Calculated properties

formula  space group  functional  powder SHG coefficient [pm/V]  d_max for E(2ω) ∥ E(ω) [pm/V]  Miller coefficient [pm/V]
Ag2Y2Te3S  #8  r²SCAN  50.8  75.2  0.085